Compound  Space group  Functional  Volume of the conventional unit cell [Å³]  Number of atoms in the cell  Volume per atom [Å³]
TiTaWAg  P4mm, no. 99  MACE-MPA-0 (machine-learned potential)  68.84  4  17.21